Calculated properties

NiRhAs4 in P21/c was studied in r2SCAN, where its mean Bader charge on nickel atoms equals 0.11 e, its mean Bader charge on rhodium atoms equals -0.17 e and its mean Bader charge on arsenic atoms equals 0.02 e. Co3Ir in Amm2 was studied in r2SCAN, where its ρ equals 13.00 g/cm^3, its cohesion energy equals 5.30 eV atom⁻¹ and its density of states at the Fermi level equals 0.83 per eV per atom.